When cubic Sr$_{2}$CuWO$_{6}$ (strontium copper tungstate) (Fm-3m, no. 225) is calculated with MS2 (remark: another spin order may be lower), the net moment is 1.0 μB/formula unit.
When TiV2N (P4/nmm) is calculated with r2SCAN, the magnetic moment per formula unit is 0.00 μB.